DFT results

| formula | space group | case | functional | remark | result |
|---|---|---|---|---|---|
| TbPt2Be2 | P4/nmm | - | DFT-r2SCAN | 4f moments left out | magnetic moment per atom 0.00 μ_B/atom |
| LaSrO2Br | Cmcm, orthorhombic | - | DFT-r2SCAN | - | magnetic moment per atom 0.00 μ_B/atom |
| W4TaHf | F-43m, cubic | - | DFT-r2SCAN | - | Hf 5d projected DOS at the Fermi level (states/eV per Hf atom) 0.32; Ta 5d projected DOS at the Fermi level (states/eV per Ta atom) 0.35; W 5d projected DOS at the Fermi level (states/eV per W atom) 0.38 |
| CaBi2O4 | C2/m | holes | r2SCAN+SOC | - | Seebeck coefficient at room temperature and a carrier concentration of 1e+18 cm⁻³ 716 μV/K; Seebeck coefficient at room temperature and a carrier concentration of 1e+19 cm⁻³ 518 μV/K; Seebeck coefficient at room temperature and a carrier concentration of 1e+20 cm⁻³ 321 μV/K; Seebeck coefficient at room temperature and a carrier concentration of 1e+21 cm⁻³ 140 μV/K |
| Bi2AgSc | P4/nmm, tetragonal | - | r2SCAN+rVV10 | - | mean atoms-in-molecules (AIM) charge on Sc 1.49 e; mean atoms-in-molecules (AIM) charge on Ag -0.27 e; mean atoms-in-molecules (AIM) charge on Bi -0.61 e |
| Ba2ScWO6 | C2/m | - | r2SCAN+U | - | distance between the nearest tungsten and oxygen atoms 1.91 angstrom; distance between the nearest scandium and oxygen atoms 2.01 angstrom; distance between the nearest barium and oxygen atoms 2.78 angstrom |
| BaAu2Si2 | Fmmm | - | SevenNet-0 (machine-learned potential) | - | maximum zone-centre phonon frequency ω_max of the modelled cell 272.9 cm⁻¹ |
| HPbOI | C2/m, monoclinic | isolated sheet, 1 layer | r2SCAN+rVV10 | - | cleavage energy 0.46 J/m² |
| Ga2Ag9Ba3 | Immm, orthorhombic | - | DFT-r2SCAN | - | main component V_zz of the EFG tensor at Ga 4.52 ×10²¹ V/m²; (V_xx − V_yy)/V_zz at the Ga site 0.92; abs(C_Q) for Ga 18.7 MHz; maximum gallium nuclear quadrupole resonance (NQR) frequency 10.6 MHz |
| MoWN | P-421m, tetragonal | - | DFT-PBEsol | - | bulk modulus B 344 GPa |
| FeN2 | Pnnm | (010) surface, 6.8 Å film | DFT (LDA) | - | work function 4.57 eV |
| Mn6SiPo4 | I4/mmm, tetragonal | - | r2SCAN+rVV10 | - | volume 26.3 Å³ per atom |
| bridgmanite (MgSiO3) | Pnma | (001) surface | r2SCAN+U | - | E_vac − E_VBM 6.82 eV |
| Y7La2 | P-31m, trigonal | - | DFT-r2SCAN | - | shear modulus G 21.1 GPa; Young's modulus 52.3 GPa; Poisson's ratio 0.24; volumetric mass density 4.80 g/cm3; K 33.9 GPa; universal elastic anisotropy index 1.6 |
| Ti4Y2O11 | C2/c, monoclinic | at 600 K | DFT-r2SCAN | - | cubic force at classical thermal amplitudes (% of harmonic) 20; 4ph percentage of the scattering rate of heat-carrying modes 21; percentage contribution of tunneling to thermal conductivity 59 |
| AuLa | Pnma, orthorhombic | - | DFT-r2SCAN | - | main component V_zz of the EFG tensor at La 9.18 ×10²¹ V/m²; abs(C_Q) for La 45.7 MHz; maximum lanthanum nuclear quadrupole resonance (NQR) frequency 9.78 MHz |